Crystal  Space group  Theory  Remark  Conventional cell volume [Å³]  Number of atoms in the cell
trigonal HgSnS  No. 156  PBEsol  doubtful: it relaxed to a cell whose proportions differ from the given one's by over 8%  74.48  3